Crystal; Symmetry; Functional; Real permittivity ε′ at 633 nm; Dielectric loss factor ε″ at 633 nm wavelength
CaAu4Zn9; I4/mcm; r²SCAN; -10; 19
Sr3Pd2Sb4; C2/m, #12; r2SCAN+rVV10; -1.5; 13
HfPd14Zn; P4/mmm; r²SCAN; -10; 21
La4PtGa3; Pmm2; r²SCAN; -2.6; 20
Cu3InS4; I-42m; r²SCAN; 0.73; 0.62
Ca2PdGa2; C2/m, #12; r²SCAN; -7.9; 14
Ca2Rh3GaGe4; P-4m2, #115; r²SCAN; -5.3; 10
Zr2Ru5B2P; P4/mbm; r²SCAN; 19; 25
CaAu2Sb2; P21/m, #11; r2SCAN+rVV10; 4.9; 21
ZrNiBN; P4/nmm, #129; r²SCAN; -1.0; 16
Ca4IrSn8; Pmm2, #25; r²SCAN; -12; 15
Sn2SbTe; I41/amd, #141; r2SCAN+rVV10; -22; 32
LaCuAlGe2; I-4m2, #119; r²SCAN; 1.9; 24
PuSn3; Pm-3m, #221; r²SCAN; -17; 32
HfZr2C3; P-3m1, #164; r²SCAN; 3.4; 15
SrCaY2; P4mm, #99; r²SCAN; -8.1; 12
Sc4NCl6; Pbam, #55; r²SCAN; 4.6; 7.7
AuCu3-type USn3; -; r²SCAN; -11; 26
La4Cu3Bi8; P-4m2, #115; r2SCAN+rVV10; 6.2; 14
SrAgIn4; Cmcm, #63; r²SCAN; -19; 21
AuGaBi3; Ima2; r2SCAN+rVV10; -16; 28
Mg4InGa; P4/mmm, #123; r²SCAN; 15; 3.0
La3Mg7Sn4; C2/m; r²SCAN; 1.8; 22
Rb2Sn2BiP; P3m1; r2SCAN+rVV10; 15; 5.2
Ba2RhZn3; Fmmm, #69; r²SCAN; -5.4; 15
Mo2CuAl5; P4/mmm; r²SCAN; 21; 18
Mg3TiRh4; R-3m; r²SCAN; 0.96; 22
NbNi7As2; I4/mmm, #139; r²SCAN; -6.0; 27
CoGa2Al; Cmcm, #63; r²SCAN; 14; 29
TmAu3; Pmmn, #59; r²SCAN; -9.5; 17
Sc2ZrSe; Cmcm; r²SCAN; 4.5; 17
Co2NiSi2; Pmma, #51; r²SCAN; -3.2; 17